{"formula": "ordered InSe0.5S0.5", "sg": "R3m", "case": "atomically thin sheet, 2 layers", "xc": "PBE+D3(BJ)", "cleavage energy [J/m²]": 0.31}
{"formula": "ordered HfTe0.5Se1.5", "sg": "P-3m1", "xc": "PBE+D3(BJ)", "bulk modulus [GPa]": 33}